First-principles data

Y4Mg (I4/mmm) / DFT-r2SCAN / logarithmic volume derivative of the magnetic moment 0.46 / K 40.6 GPa
ZrAg2 (Cmcm) / DFT-r2SCAN / logarithmic volume derivative of the magnetic moment 0.69 / K 117 GPa
ZrTaFe (Imma, no. 74) / DFT-r2SCAN / logarithmic volume derivative of the magnetic moment 2.19 / K 146 GPa
Ti2Se3 (R-3c, no. 167) / DFT-r2SCAN / logarithmic volume derivative of the magnetic moment 0.40 / K 83.4 GPa
hcp terbium (P6_3/mmc, no. 194) / DFT-r2SCAN (remark: 4f moments left out) / logarithmic volume derivative of the magnetic moment 0.87 / K 40.7 GPa [expt.: bulk modulus 39.9 GPa (α, hcp, isothermal)]
CuMgCoF6 (C2/c) / r2SCAN+U / logarithmic volume derivative of the magnetic moment 0.14 / K 88.7 GPa
SrAlIrO6 (P312, no. 149) / DFT-r2SCAN / logarithmic volume derivative of the magnetic moment 0.03 / K 99.2 GPa
TaNb3Mn8 (P1, no. 1) / DFT-r2SCAN / logarithmic volume derivative of the magnetic moment 2.08 / K 96.1 GPa
CrPdPt6 (P4/mmm, no. 123) / DFT-r2SCAN / logarithmic volume derivative of the magnetic moment 0.97 / K 242 GPa
La3Co2Si3 (P2_1/m, no. 11) / DFT-r2SCAN / logarithmic volume derivative of the magnetic moment 3.44 / K 53.3 GPa
CoPt2Ge4 (C2/m, no. 12) / DFT-r2SCAN / logarithmic volume derivative of the magnetic moment 2.28 / K 130 GPa
Ni7Pd (P-6m2, no. 187) / DFT-r2SCAN / logarithmic volume derivative of the magnetic moment 1.16 / K 200 GPa
Sc2BiTe (R3m, no. 160) / r2SCAN+rVV10 / logarithmic volume derivative of the magnetic moment 1.78 / K 64.5 GPa
YSc4In5 (P4/mmm, no. 123) / DFT-r2SCAN / logarithmic volume derivative of the magnetic moment 0.25 / K 68.1 GPa
Sr3La2CoFe4O15 (R-3m) / r2SCAN+U / logarithmic volume derivative of the magnetic moment 0.21 / K 173 GPa
VRh3Al2 (P4/mmm, no. 123) / DFT-r2SCAN / logarithmic volume derivative of the magnetic moment 3.40 / K 214 GPa
Y5Ga2Bi2 (Cmce, no. 64) / r2SCAN+rVV10 / logarithmic volume derivative of the magnetic moment 0.09 / K 64.6 GPa
RuO2 (ruthenium dioxide) (Pbcn, no. 60) / DFT-r2SCAN / logarithmic volume derivative of the magnetic moment 1.55 / K 245 GPa [expt.: RuO2 (P42/mnm): bulk modulus 270 GPa]
Mn2Co (I4/mmm, no. 139) / DFT-r2SCAN / logarithmic volume derivative of the magnetic moment 0.66 / K 121 GPa
MoCoP (Pnma, no. 62) / DFT-r2SCAN / logarithmic volume derivative of the magnetic moment 9.89 / K 264 GPa
Sc2MgMnC (P4/mmm) / DFT-r2SCAN / logarithmic volume derivative of the magnetic moment 0.82 / K 90.9 GPa
Mo3Mn8Ru (P3m1, no. 156) / DFT-r2SCAN / logarithmic volume derivative of the magnetic moment 2.40 / K 116 GPa
MnNi2ZnN (P4/mmm, no. 123) / DFT-r2SCAN / logarithmic volume derivative of the magnetic moment 0.70 / K 181 GPa
Sr3RuO6 (P1, no. 1) / DFT-r2SCAN / logarithmic volume derivative of the magnetic moment 0.19 / K 102 GPa